With MACE-MPA-0 (machine-learned potential), we obtain for rhombohedral GdKS2 (space group R-3m, no. 166) a unit cell volume (hexagonal axes) of 322.6 Å³ and a number of formula units Z of 3.
With DFT-PBE, we obtain for rhombohedral Zr2Si3Ge5 (space group R3m, no. 160) a cell volume (hexagonal axes) of 733.8 Å³ and a number of formula units Z of 3.
Calculations on LaRhGe3 (space group I4mm) with DFT-r2SCAN yield a unit-cell volume of 198.5 Å³ and a number of atoms in the cell of 10.
Calculations on tetragonal Ca3Ga (space group P4/mmm, no. 123) with DFT-PBEsol yield a conventional cell volume of 126.9 Å³ and a number of formula units Z of 1.
With WC, we obtain for cubic Sr2CaRuO6 (space group Fm-3m, no. 225) (remark: not the ground state) a unit cell volume of 544.4 Å³, a number of atoms in the cell of 40 and a volume per atom of 13.61 Å³.
Calculations on triclinic Zn3GeO5 (space group P-1, no. 2) with DFT-r2SCAN yield a cell volume V (18 atoms) of 238.9 Å³ and a volume per atom of 13.27 Å³.
With r2SCAN+U, we obtain for orthorhombic Mg3VO4 (space group Cmmm, no. 65) a conventional cell volume of 152.2 Å³ and a number of atoms in the cell of 16.
With r2SCAN+rVV10, we obtain for NaBa3SbO6 (space group R-3c) a conventional cell volume (hexagonal axes) of 1080 Å³ and a number of formula units Z of 6.
With DFT-r2SCAN, we obtain for monoclinic CoPt7Ge2 (space group Cm, no. 8) a unit cell volume of 317.1 Å³ and a number of atoms in the cell of 20.
Calculations on orthorhombic Fr4BiAsP4 (space group Fmm2, no. 42) with DFT-HSE06 yield a conventional cell volume of 1688 Å³, a number of atoms in the cell of 40 and a volume per atom of 42.21 Å³.
With DFT-r2SCAN, we obtain for glaserite-type K3NaSe2O8 a conventional cell volume of 220.9 Å³, a number of formula units Z of 1 and a volume per atom of 15.78 Å³.
With DFT-r2SCAN, we obtain for rhombohedral TaB2 (space group R-3m, no. 166) a cell volume (hexagonal axes) of 175.8 Å³ and a number of atoms in the cell of 18.